DFT results

Within r2SCAN meta-GGA, YCu$_{3}$Ga$_{4}$O$_{12}$ in Im-3 is found to have a total magnetic moment of 0.00 μB per formula unit.

VSn$_{4}$S$_{9}$Se in P3m1 was studied in DFT-LDA (remark: another spin order may be lower), where its total magnetic moment equals 1.03 μB per formula unit.